Computed values

We ran HSE06 on Zn6STe5 (space group P3m1) and found that its unit cell volume (12 atoms) is 329.2 Å³ and its volume per atom is 27.43 Å³.
When ZnMg2O3 (space group P42/mmc) is calculated with PBEsol, the cell volume (12 atoms) is 174.5 Å³.
When Ir2S2BrCl (space group Pmm2) is calculated with r2SCAN+rVV10, the volume of the conventional unit cell is 125.2 Å³, the number of formula units Z is 1 and the volume per atom is 20.86 Å³.
When Al3GaN3Sb (space group P3m1) is calculated with r2SCAN+rVV10, the cell volume V (8 atoms) is 115.5 Å³.
When HgGeBi2 (space group I-42d) is calculated with r2SCAN, the unit-cell volume is 561.5 Å³ and the number of atoms in the cell is 16.
We ran PBEsol on Sn4SSe3 (space group Pmmm) and found that its unit cell volume is 204.4 Å³ and its number of formula units Z is 1.
When Pt2RhAl (space group P4/mmm) is calculated with PET-OMat-S (machine-learned potential), the cell volume (4 atoms) is 58.61 Å³.
When Ga4PAsSb2 (space group Cm) is calculated with PBEsol, the cell volume is 395.6 Å³ and the number of formula units Z is 2.